| Crystal | Space group | Case | Method | Remark | Result |
|---|---|---|---|---|---|
| TaN(101̄0) [P6̄m2] on rhombohedral In₆WO₁₂(112̄0) | - | - | r2SCAN+rVV10 | this method failed a lab check: work of separation | ideal work of separation (W_sep) 1.11 J/m^2 |
| Cu2BeGeS4 | I-4 | temperature: 600, bands: hse06, carriers: holes, doping: 19 | strained cells' levels (r2SCAN, without spin-orbit coupling) | - | hole deformation potential Ξh 1.2 eV |
| triclinic C₂₈H₂₈CuN₁₄ | P1̄, no. 2 | - | r2SCAN+rVV10 | - | magnetic moment per atom 0.01 μB per atom |
| triclinic C₁₁H₈ClN₃O | P1̄, no. 2 | - | r2SCAN+rVV10 | - | energy offset between the first and second valence bands 0.21 eV |
| rhombohedral Ir₂RuSc₄ | R3̄m, no. 166 | - | r2SCAN | metallic, and in good metals electrons carry most of the heat | Pugh's ratio B/G 2.82; longitudinal speed of sound 4.77 km/s; S-wave velocity VS 2.34 km/s; Debye velocity 2.63 km/s; Debye temperature 296 K; theoretical minimum κL 0.75 W m-1 K-1 |
| monoclinic Au₂PtSb₂Sn₂ | C2/m, no. 12 | - | r2SCAN | - | ρλ along the worst axis 20.8 ×10⁻¹⁶ Ω m² |
| tetragonal CaCuIn₅ | P4/mmm, no. 123 | - | r2SCAN | - | absorptive part of the interband relative permittivity at 0.5 eV 76; absorptive part of the interband relative permittivity at 0.75 eV 54; absorptive part of the interband relative permittivity at 1 eV 41; absorptive part of the interband relative permittivity at 1.25 eV 35; absorptive part of the interband relative permittivity at 1.5 eV 35; absorptive part of the interband relative permittivity at 2 eV 21 |
| diamond-cubic Ge | Fd-3m | Bi on Ge's site next to interstitial O | r2SCAN | the host may rearrange around Bi_Ge–O_i(-1) | (−/+) defect level above the top of the valence band 0.53 eV |
| rhombohedral LaO₂Rb | R3̄m, no. 166 | 300 K | r2SCAN | - | median free path ℓ of the phonons that carry heat 11 nm; κ-weighted median phonon speed 2.4 km/s; τ_median of heat-conducting phonons 5.5 ps |
| triclinic O₅PSnV | P1̄, no. 2 | - | r2SCAN+U | - | one-dimensional rms displacement of Sn atoms at 298 K 0.101 Å; one-dimensional rms displacement of V atoms at 298 K 0.070 Å; one-dimensional rms displacement of P atoms at 298 K 0.068 Å; one-dimensional rms displacement of O atoms at 298 K 0.091 Å |
| RbBiCo2Cl8 | R-3 | - | r2SCAN+U+rVV10 | - | abs(CQ) for Bi 13.3 MHz; highest NQR transition frequency for Bi 2.22 MHz; principal EFG component Vzz at the Co site 1.16 ×10²¹ V/m²; Co quadrupolar asymmetry parameter ηQ 0.00; abs(CQ) for Co 11.8 MHz; highest NQR transition frequency for Co 2.53 MHz |
| orthorhombic Al₁₆Ba₂Pt₉ | Immm, no. 71 | - | r2SCAN | - | Drude plasma energy ħΩ_p 4.14 eV; root-mean-square Fermi velocity 5.58 ×10⁵ m/s; figure of merit ρ0λ 17.9 ×10⁻¹⁶ Ω m²; lowest plasma frequency ωp 2.15 eV; largest principal plasma frequency 5.99 eV; resistivity scaling figure of merit ρλ for the best axis 9.30 ×10⁻¹⁶ Ω m² |
| orthorhombic Al₂Ta | Cmcm, no. 63 | - | r2SCAN | - | L* value 77; colour parameter a* -3; CIE b* 3; CIELAB chroma 4 |
| rhombohedral Na₃O₃PSe | R3c, no. 161 | - | r2SCAN shifted to the HSE06 gap | - | threshold energy for direct absorption of 1 per micrometer 5.26 eV; computed blueshift of the absorption onset from the bandgap 0.33 eV; threshold energy for direct absorption of 10 per micrometer 6.07 eV; direct optical absorption coefficient α at λ = 589 nm 0.00 per μm; photovoltaic efficiency limit of a 0.5 μm film from direct optical transitions 0.0 % |
| monoclinic In₂KSe₃TeTl | C2/c, no. 15 | - | r2SCAN+rVV10 | - | formation enthalpy -0.81 eV/atom |
| triclinic C₄H₆O₂S₄ | P1̄, no. 2 | - | HSE06 | - | computed lowest direct bandgap 4.66 eV; computed SOC-corrected band gap 4.60 eV |